We ran r2SCAN on BaCaCu (Cmcm) and found that its d ln M/d ln V is 1.05.

When trigonal GaMnTiC (P-3m1) is calculated with r2SCAN, the d ln M/d ln V is 0.91 and the B is 150 GPa.

When tetragonal GaCoCa (P4/nmm) is calculated with r2SCAN, the d ln M/d ln V is 0.99 and the B is 51.9 GPa.

When tetragonal PtIrTi2 (P4/mmm) is calculated with r2SCAN, the d ln M/d ln V is 0.94 and the B is 223 GPa.

When tetragonal Rh4CrTi5 (P4/mmm) is calculated with r2SCAN, the d ln M/d ln V is 6.70 and the B is 187 GPa.

When tetragonal NiFe2Ti (P4/mmm) is calculated with r2SCAN, the d ln M/d ln V is 0.93 and the B is 171 GPa.

When Ti6InAl (P-6m2) is calculated with r2SCAN, the d ln M/d ln V is 5.69 and the B is 111 GPa.

When tetragonal AlGaNi14 (P4/mmm) is calculated with r2SCAN, the d ln M/d ln V is 1.01 and the B is 207 GPa.

We ran r2SCAN on orthorhombic CoSc3 (Pnma) and found that its d ln M/d ln V is 6.05 and its B is 64.9 GPa.

When monoclinic Ir2O2F3 (C2/c) is calculated with r2SCAN, the d ln M/d ln V is 0.93 and the B is 143 GPa.

We ran r2SCAN on tetragonal Pd2RhFe (P4mm) and found that its d ln M/d ln V is 0.39 and its B is 184 GPa.

When Y2Fe9Al8 (R-3m) is calculated with r2SCAN, the d ln M/d ln V is 1.40 and the B is 117 GPa.